Simulation summary

With DFT-PBEsol, we obtain for Ag2FeSc6 (Amm2) (+0.8% biaxial strain parallel to (010)) a longest distance from Fe to its first shell of neighbours of 2.821 Å and a strain normal to the (010) plane of -1.135 %.